r2SCAN+rVV10 gives RuI2Cl (space group Amm2) a unit cell volume (Z = 4) of 480.5 Å³.

DFT-PBEsol gives CaNaSeCl (space group R3m, no. 160) a unit cell volume (hexagonal axes, Z = 3) of 298.5 Å³.

r2SCAN+rVV10 gives NiMg4 (space group I4/m, no. 87) a unit cell volume of 184.5 Å³ and a number of formula units Z of 2.

MS1 predicts that CsCl-type NpSe has a unit cell volume (2 atoms) of 43.21 Å³ and a volume per atom of 21.61 Å³.

rev-vdW-DF2 predicts that TlHSe (space group P-1, no. 2) has a unit cell volume of 160.5 Å³ and a number of formula units Z of 2.

DFT-PBEsol predicts that Bi2ScAlO6 (space group P4/mmm) has a unit cell volume (Z = 1) of 118.4 Å³ and a volume per atom of 11.84 Å³.

r2SCAN+rVV10 gives URb2O4 (space group I4/mmm, no. 139) a unit cell volume of 260.8 Å³, a number of formula units Z of 2 and a volume per atom of 18.63 Å³.

SCAN+rVV10 gives GeSbSe3 (space group R3m, no. 160) a unit cell volume (hexagonal axes, Z = 3) of 370.3 Å³.

r2SCAN+rVV10 gives AlNiTa (space group Cmcm, no. 63) a unit cell volume (24 atoms) of 329.8 Å³.

DFT-PBE predicts that Mn2Ta3C (space group P4132, no. 213) has a unit cell volume of 343.0 Å³ and a number of atoms in the cell of 24.

r2SCAN+rVV10 gives MgCs2Te2 (space group P42/mnm, no. 136) a unit cell volume of 1098 Å³ and a number of atoms in the cell of 20.

PET-OMAD-S (machine-learned potential) predicts that W2Ta (space group I4/mmm, no. 139) has a unit cell volume (6 atoms) of 97.74 Å³.

r2SCAN+rVV10 predicts that VZnCs3Se5 (space group C2/m, no. 12) has a unit cell volume (40 atoms) of 1395 Å³ and a volume per atom of 34.87 Å³.

rev-vdW-DF2 gives Pd2SiSe4 (space group I422) a unit cell volume (Z = 4) of 628.9 Å³.

DFT-r2SCAN gives Au4MnS4 (space group I-42m) a unit cell volume (Z = 2) of 383.0 Å³.

DFT-HSE06 predicts that β-GaN has a unit cell volume (Z = 4) of 90.94 Å³ and a volume per atom of 11.37 Å³.

PBE+D3(BJ) predicts that Mo3ReS8 (space group Pmm2) has a unit cell volume (Z = 1) of 206.3 Å³ and a volume per atom of 17.19 Å³.

DFT-r2SCAN predicts that Sn6MgBa2 (space group P-3m1, no. 164) has a unit cell volume of 273.4 Å³ and a number of formula units Z of 1.

DFT-HSE06 predicts that TlIn4I4Br (space group Immm) has a unit cell volume (20 atoms) of 850.2 Å³.

PET-OMat-S (machine-learned potential) gives GaInNAs (space group Pmm2, no. 25) a unit cell volume (4 atoms) of 77.86 Å³.

DFT-PBEsol predicts that NbLaC2 (space group P4/mmm, no. 123) has a unit cell volume (Z = 1) of 57.84 Å³.

DFT-PBEsol predicts that tetragonal NbAgO3 has a unit cell volume (Z = 2) of 119.3 Å³ and a volume per atom of 11.93 Å³.

DFT-PBE predicts that AuCu3-type In3Sc has a unit cell volume of 92.80 Å³, a number of formula units Z of 1 and a volume per atom of 23.20 Å³.

DFT-PBEsol predicts that BaAg2Al (space group Cmcm) has a unit cell volume (16 atoms) of 400.2 Å³.

DFT-PBE predicts that Zr2O2TeS (space group P21, no. 4) has a unit cell volume of 208.2 Å³, a number of atoms in the cell of 12 and a volume per atom of 17.35 Å³.

r2SCAN+rVV10 gives NaSr2SbO (space group P4/mmm) a unit cell volume of 121.6 Å³ and a number of atoms in the cell of 5.

DFT-r2SCAN predicts that TaV4Mo (space group F-43m) has a unit cell volume of 348.7 Å³ and a number of formula units Z of 4.

DFT (LDA) gives zincblende GaAs (space group F-43m, no. 216) a unit cell volume of 176.9 Å³, a number of formula units Z of 4 and a volume per atom of 22.12 Å³.

r2SCAN+D3(BJ) predicts that ZrOTe (space group Cmc21, no. 36) has a unit cell volume of 234.8 Å³ and a number of atoms in the cell of 12.

DFT-PBEsol predicts that MoCrC (space group I-4m2, no. 119) has a unit cell volume (Z = 4) of 131.2 Å³.

DFT (LDA) predicts that YP2 (space group P6/mmm, no. 191) has a unit cell volume (3 atoms) of 52.98 Å³.

BEEF-vdW gives Al3RhCu2 (space group P4/mmm, no. 123) a unit cell volume of 81.52 Å³ and a number of atoms in the cell of 6.